First-principles data

When TiNb2Mn4Al (space group P4/mmm) (double counting: fixed, bands: pbesol, kelvin: 600) is calculated with PBEsol+DMFT at 600 K with a fixed double counting, the magnetic-ion character at the poorer band edge in DMFT, set to 0 if gapless or if a wide band determines the gap is 0.00 %. We ran r2SCAN+DMFT at 600 K with U = 7.2 eV and a fixed double counting on NiPd3Au7 (space group Cm) (u: 7.2, double counting: fixed, bands: r2scan, kelvin: 600) and found that its magnetic-ion character at the poorer band edge in DMFT, set to 0 if gapless or if a wide band determines the gap is 0.00 %.